{"compound": "Sr3Fe2TeO9", "space_group": "P-3c1", "method": "r²SCAN+U", "Fe–O nearest-neighbor distance [Å]": 1.92, "Te–O nearest-neighbor distance [Å]": 1.92, "Sr–O nearest-neighbor distance [Å]": 2.59}
{"compound": "Hg2BeTe3", "space_group": "Cmc21", "method": "r²SCAN+rVV10", "CBM effective mass [m_e]": 0.09}